Simulation summary

Compound, Space group, Theory, Result
FeNi4Ir, Cmmm, DFT-r2SCAN, absorption of a small sphere in water (400 to 700 nm) 11 μm²/μm³; absorption of a small sphere in water (700 to 1350 nm) 3.1 μm²/μm³
Pu2SOH2, P-4m2, DFT-HSE06, largest spin moment on one atom 4.492 μB
VAl4, Im-3m, SCAN, net moment 0.19 μB per atom
ZrTa24W7, Fm-3m, DFT-r2SCAN, net moment 0.00 μB per atom